Formula	Space group	Theory	Remark	Result
Ti6Ru5Cu3	P4/mmm	DFT (PBE)	-	unit cell volume (Z = 1) 199.6 Å³; volume per atom 14.26 Å³
silver carbonate	P63/mmc	PBEsol+D3	-	volume of the unit cell 158.2 Å³; number of formula units Z 2
anorpiment (As2S3)	P-1	PBEsol+D3(BJ)	doubtful: it relaxed to a cell whose proportions differ from the given one's by over 8%	volume of the conventional unit cell 425.7 Å³; number of formula units Z 4
Nb4CrMoB4	P4/m	r2SCAN+rVV10	-	unit cell volume 117.6 Å³; number of formula units Z 1; volume per atom 11.76 Å³